Computed values

With r2SCAN and r2SCAN+rVV10, we obtain for SrLaPSe (R3m) a largest electro-optic tensor element r$_{ij}$ of 2.01 pm/V, a maximum electro-optic figure of merit n³r of 39.4 pm/V and a max. EO figure of merit n³r/ε$_r$ (ε$_r$ parallel to the field) of 2.38 pm/V.
Calculations on Tl$_4$GeS$_4$ (Cc) with r2SCAN and r2SCAN+rVV10 yield a largest electro-optic tensor element r$_{ij}$ of 12.6 pm/V, a maximum electro-optic figure of merit n³r of 268 pm/V and a max. EO figure of merit n³r/ε$_r$ (ε$_r$ parallel to the field) of 7.97 pm/V.